Computed values

Q: What does DFT-LDA give for tetragonal FePd₇ (I4/mmm, tetragonal)?
A: The calculated band-gap energy is 0.00 eV.

Task: estimate the r2SCAN+rVV10 with HSE06 band edges result for a rhombohedral RbSmSe₂(101̄4)/cubic Ge(100) stack (remark: 4f levels left out).
Answer: barrier height for holes going from RbSmSe₂ to Ge -1.59 eV and barrier height for electrons going from Ge to RbSmSe₂ 0.255 eV